- Y2ZrO5 (space group No. 62): DFT (r2SCAN) formation enthalpy -3.82 eV atom⁻¹
- CaPd2Al9 (space group No. 141): DFT (r2SCAN) formation enthalpy -0.42 eV atom⁻¹